At the r2SCAN level, In1 Nb1 O4 (#13) shows a shortest In–neighbor distance in the first coordination shell of 2.120 Å and a maximum first-shell bond length around indium of 2.247 Å.